First-principles data

Task: estimate the r²SCAN result for Co2Ni3Zn2Ga2Ge2 (Immm).
Answer: total magnetic moment 0.00 μB/formula unit

Task: estimate the optB86b-vdW result for ZrH2I2 (C2/m).
Answer: total magnetization per formula unit 0.00 μ_B

Task: estimate the HSE06 result for PdF2 (Pbca).
Answer: magnetic moment per formula unit 0.00 μB

Q: What does r²SCAN+rVV10 give for BaAl2Sb2O7 (R32)?
A: The total spin moment is 0.00 μB per formula unit.

Q: What does r²SCAN give for RbF2 (I4/mmm)?
A: The magnetic moment is 0.00 μB/formula unit.

Task: estimate the AM05 result for ZrMo3Fe3Si6 (Cmm2) (remark: not the ground state).
Answer: magnetic moment 6.23 μB per formula unit

Task: estimate the r²SCAN result for Er2MoO5 (P4/m) (remark: 4f moments left out).
Answer: total magnetic moment per formula unit 0.00 μB

Q: What does HSEsol give for BeB2S4 (Pc)?
A: The total spin moment is 0.00 μB per formula unit.

Task: estimate the r²SCAN result for TbNiAl (P-62m) (remark: 4f moments left out).
Answer: magnetic moment 0.00 μB per formula unit

Q: What does r²SCAN give for BeGa2S4 (Pc)?
A: The total magnetic moment is 0.00 μB/formula unit.

Q: What does PBE give for Co2Cu2InAl (P-6m2) (remark: another spin order may be lower)?
A: The total magnetic moment is 1.90 μB/formula unit.

Task: estimate the BEEF-vdW result for MnIr3Ga4 (Im-3m) (remark: not the ground state).
Answer: net magnetic moment 1.13 μB/formula unit